Sr3Ag4Ge4 (Immm); DFT (r2SCAN); volume of the conventional unit cell (Z = 2) 524.7 Å³
Na3TcO4 (P2/c); DFT (r2SCAN); volume of the conventional unit cell (Z = 2) 185.6 Å³
SiGeO4 (P63mc); DFT (PBEsol) (remark: doubtful); volume of the conventional unit cell (12 atoms) 231.9 Å³
ZnTaN2 (P3m1); DFT (r2SCAN); volume of the conventional unit cell (Z = 1) 45.32 Å³
alpha-germanium; DFT (PBEsol); volume of the conventional unit cell 188.0 Å³; number of atoms in the cell 8; volume per atom 23.50 Å³
cadmium gallium selenide (CdGa2Se4) (P-42m); DFT (r2SCAN); volume of the conventional unit cell (7 atoms) 182.4 Å³; volume per atom 26.06 Å³
RuS2 (P42/mnm); r2SCAN+D3(BJ); volume of the conventional unit cell 102.8 Å³; number of formula units Z 2
Mg4Pt4ZnIn3 (P-43m); r2SCAN+D3(BJ)-ATM; volume of the conventional unit cell (12 atoms) 242.5 Å³
Na2Li4Ac2BiSb3 (Cm); PET-MAD-S 1.6 (machine-learned potential); volume of the conventional unit cell 629.4 Å³; number of formula units Z 2; volume per atom 26.23 Å³
tetragonal barium peroxide (I4/mmm); hybrid DFT (HSE06); volume of the conventional unit cell (Z = 2) 99.30 Å³
CsAg2OCl (P4/mmm); GAM; volume of the conventional unit cell 138.7 Å³; number of formula units Z 1
PtPb (P63/mmc); DFT (r2SCAN); volume of the conventional unit cell (4 atoms) 89.27 Å³
sodium ferrite (NaFeO2) (C2/m); AM05; volume of the conventional unit cell (Z = 2) 84.27 Å³
Sn3Ge7 (Cm); PET-MAD-S 1.6 (machine-learned potential); volume of the conventional unit cell 530.6 Å³; number of formula units Z 2
Rb2IrBr5Cl (I4mm); r2SCAN+rVV10; volume of the conventional unit cell (Z = 2) 532.4 Å³
Ba3Fe2GeO9 (P-3m1); DFT (r2SCAN); volume of the conventional unit cell (Z = 1) 182.9 Å³